Simulation summary

Q: What does DFT-r2SCAN give for Zr₃MnAl₃Ge₂ in P6̄2m?
A: The magnetic moment is 0.00 μB per atom.

Q: What does DFT-r2SCAN give for Rb₂Cr₂UO₁₀ in P1̄?
A: The G is 9.5 GPa, the E-modulus is 24.3 GPa, the Poisson's ratio ν is 0.29, the crystal density is 4.14 g cm⁻³, the bulk modulus B is 15.9 GPa and the universal anisotropy is 3.2.

Task: estimate the DFT-r2SCAN result for Ga on Zn's site next to W on In's site in InGaZnO4 in P2/m (an ordered alloy) (remark: Ga_Zn–W_In(+4) may not be converged).
Answer: (+4/+3) thermodynamic transition level above the valence band edge 1.08 eV

Task: estimate the DFT-PBEsol result for wurtzite InSb in P63mc (+4.5% shear strain between [0001] and [1-100]).
Answer: strain energy Es 3.454 meV atom⁻¹ and shear stress τ 0.721 GPa

Q: What does DFT-HSE06 give for C₂₈H₁₈Eu₂N₄O₁₆S₂ in P1̄?
A: The calculated bandgap is 1.43 eV.

Q: What does r2SCAN+D3(BJ) give for Y₃Sc₂In₂N₇ in I4/mmm?
A: The atomic volume is 13.1 Å³/atom.

Task: estimate the r2SCAN + spin-orbit coupling result for ordered ZnSnSb₁.₅As₀.₅ in C2 (remark: The undoped crystal's own electrons and holes change the coefficient by 10 μV/K or more up to 10¹⁸ per cm³ at 300 K, up to 10¹⁹ at 600 K and up to 10²⁰ at 900 K, and the second set's often at heavier doping and lower temperature too. Those values, of which some even have their sign reversed, hang on the gap, and on giving electrons and holes the same relaxation time. r2SCAN usually makes a gap too narrow. HSE06 gives these bands a gap of 0.35 eV).
Answer: thermopower S at 300 K (undoped, direction of third-highest electrical conductivity) -154 μV K⁻¹, thermopower S at 600 K (undoped, direction of third-highest electrical conductivity) -122 μV K⁻¹ and thermopower S at 900 K (undoped, direction of third-highest electrical conductivity) -89 μV K⁻¹

Task: estimate the DFT-r2SCAN result for ordered Ta₁.₅Nb₁.₅Rh in Pmm2.
Answer: real part of the dielectric constant at a wavelength of 633 nm -4.1 and dielectric loss factor ε″ at 633 nm wavelength 38

Task: estimate the DFT-r2SCAN result for the Tc₂Fe₃Al₃(114) surface in Immm.
Answer: vacuum work function 4.66 eV

Task: estimate the DFT-r2SCAN result for Ti₃Se in I4̄.
Answer: G 62.9 GPa, E-modulus 164 GPa, Poisson's ratio ν 0.30, crystal density 5.69 g cm⁻³, bulk modulus B 136 GPa and universal anisotropy 0.15

Q: What does r2SCAN+rVV10 give for La₄PdTe₃ in P2/c?
A: The ħω_p is 1.45 eV, the root-mean-square Fermi velocity is 2.19 ×10⁵ m/s, the ρ0 × λ is 55.3 ×10⁻¹⁶ Ω m², the smallest intraband plasma frequency is 1.38 eV, the largest principal plasma frequency is 1.55 eV and the ρλ product along the best axis is 51.4 ×10⁻¹⁶ Ω m².

Task: estimate the DFT-r2SCAN result for AgVS₂ in P6₃/mmc.
Answer: ρλ figure of merit along the worst transport axis 945 ×10⁻¹⁶ Ω m²

Task: estimate the r2SCAN+rVV10 result for RbAgCu₂Br₄ in I222.
Answer: electric field gradient Vzz at Rb 1.31 ×10²¹ V/m², (Vxx − Vyy)/Vzz at the Rb site 0.31, size of the Rb NMR quadrupolar coupling CQ 4.24 MHz, highest nuclear quadrupole resonance frequency of rubidium 2.15 MHz, electric field gradient Vzz at Ag -2.45 ×10²¹ V/m² and (Vxx − Vyy)/Vzz at the Ag site 0.09

Task: estimate the HSE06 + spin-orbit coupling result for hole carriers in Ca₆PtO₈ in Fm3̄m.
Answer: Seebeck coefficient at 300 K and a carrier concentration of 1e+18 cm⁻³ 727 μV K⁻¹, Seebeck coefficient at 300 K and a carrier concentration of 1e+19 cm⁻³ 528 μV K⁻¹, Seebeck coefficient at 300 K and a carrier concentration of 1e+20 cm⁻³ 331 μV K⁻¹ and Seebeck coefficient at 300 K and a carrier concentration of 1e+21 cm⁻³ 140 μV K⁻¹

Q: What does HSE06 + spin-orbit coupling give for LaS2 in Pnma?
A: The intrinsic Saa(900 K) is -73 μV K⁻¹, the b-axis Seebeck coefficient αb (undoped, T = 900 K) is -757 μV K⁻¹ and the undoped thermopower at 900 K with ∇T along c is -218 μV K⁻¹.

Q: What does DFT-HSE06 give for Be₂PbGeAs₄ in I4̄ (temperature: 300)?
A: The highest principal lattice thermal conductivity at 300 K from the Peierls–Boltzmann equation with the HSE06 hybrid functional is 23.69 W/(m·K), the directionally averaged lattice thermal conductivity κL of the isotopically pure crystal at 300 K from the HSE06 phonon BTE is 22.50 W/(m·K), the 4ph share of the total scattering rate of heat-carrying phonons at 300 K (HSE06 phonon BTE) is 6.8 %, the phonon mean free path at 50% cumulative lattice thermal conductivity at 300 K (BTE, HSE06) is 374.9 nm, the lattice contribution to the a-axis thermal conductivity at 300 K (HSE06 + BTE) is 23.69 W/(m·K) and the phononic thermal conductivity κph parallel to the crystallographic b axis at 300 K from the BTE at the HSE06 level is 23.69 W/(m·K).

Q: What does DFT-HSE06 give for PbAlO(BO₃) in Pnma?
A: The calculated bandgap is 4.05 eV.

Task: estimate the r2SCAN+U result for Cu₂BeO₃ in Cmc2₁.
Answer: formation energy per atom -1.39 eV atom⁻¹

Q: What does DFT-r2SCAN give for Sr₂MgWN₄ in Pmmn?
A: The r2SCAN band gap without spin-orbit coupling is 2.08 eV.

Q: What does HSE06+D3 give for ordered PtS₀.₇₅Se₁.₂₅ in Pm?
A: The atomic volume is 20.0 Å³/atom.

Task: estimate the r2SCAN with HSE06 band edges result for largely disordered HfTl on top of amorphous ZrO₂, with 4.5 interfacial O atoms per nm² (remark: a learned potential made the glass; doubtful).
Answer: φBp 4.191 eV

Q: What does r2SCAN+rVV10 give for RbCrP₂Se₃S₄ in C2?
A: The energy above the ground-state hull is 3 meV atom⁻¹, the E_coh is 3.56 eV atom⁻¹ and the crystal density is 3.33 g cm⁻³.

Q: What does r2SCAN+rVV10 give for CH₆N₆O₅ in P1̄?
A: The splitting of the top two valence bands is 0.01 eV.

Task: estimate the r2SCAN+rVV10 result for Na₃PuSb₂Te₆ in C2/m.
Answer: hole effective density of states (Nv) at 300 K 3.5e+19 per cm³, ΔE to next VB (same spin) 0.11 eV and absolute energy difference between the majority- and minority-spin VBMs 0.20 eV